Calculated properties

| Compound | Space group | System | Functional | Remark | Surface IP [eV] | experimental value |
|---|---|---|---|---|---|---|
| (001) BaS2O7 surface | #2 | terminated by a half layer of Ba over 3 O, from the bulk band edges | DFT-HSE06 | - | 7.47 | - |
| SrGe7P12 | R-3 | (10-11) surface, ending in Sr over Ge, from the bulk band edges | DFT-HSE06 | - | 3.95 | - |
| SiS | #36 | two-dimensional structure, layer count 1 | HISS | doubtful: this k-mesh is coarse for a metal | 5.87 | - |
| (110) PbSn2SSe2 surface | #139 | film thickness 11.8 Å | DFT-PBEsol | - | 4.08 | - |
| RbCrI3 | C2/c | (001) surface, ending in Rb over 2 I, from the bulk band edges | DFT-HSE06 | - | 5.43 | - |
| (0001) Ba2NF surface | #166 | terminated by a half layer of F over Ba, from the bulk band edges | DFT-r2SCAN | - | 2.91 | - |
| (0001) 3R-WSe2 surface | - | terminated by Se over W, from the bulk band edges | DFT-HSE06 | - | 5.12 | WSe2 (P63/mmc): surface ionisation energy 5.3 eV ((0001) face, photoemission) |
| BaLaAgSe3 | Cmcm | (130) surface, ending in Ag over BaSe, from the bulk band edges | r²SCAN+rVV10 | - | 4.53 | - |
| CaCu2O3 | Pmmn | (001) surface, ending in Ca over O, from the bulk band edges | DFT-HSE06 | The ionisation energy lies outside the usual range, so it may be wrong | 2.56 | - |
| MnAl2O5 (manganese aluminum oxide) | #63 | (110) surface plane | DFT-r2SCAN | - | 6.87 | - |
| (11-20) InGa4PSb4 surface | #160 | film thickness 6.4 Å | BLYP | - | 4.36 | - |
| RbV3O8 (rubidium vanadium oxide) | #11 | (011) surface plane, terminated by O over O and O, from the bulk band edges | DFT-HSE06 | - | 8.43 | - |
| (010) Cu3AlGeS5 surface | #9 | - | DFT-r2SCAN | - | 5.23 | - |
| (102) chalcopyrite CuBS2 surface | - | terminated by S over Cu2B2S2, from the bulk band edges | DFT-r2SCAN | - | 5.43 | - |
| Y2MnSe4 (yttrium manganese selenide) | #227 | (111) surface plane, terminated by a half layer of Y over Mn, from the bulk band edges | DFT-HSE06 | - | 5.37 | - |
| Ca3SiN3F | C2/c | (001) surface, ending in CaF over N, from the bulk band edges | DFT-HSE06 | The ionisation energy lies outside the usual range, so it may be wrong | 1.85 | - |